First-principles data

[r2SCAN meta-GGA] YZnSn2 in P4/nmm: unit-cell volume (Z = 2) = 186.0 Å³